compound  symmetry  theory  density [g/cm³]  energy above competing phases [meV/atom]  states at Fermi level [per eV per atom]
Li3PrBi2  P-3m1  r²SCAN  6.68  -21  0.02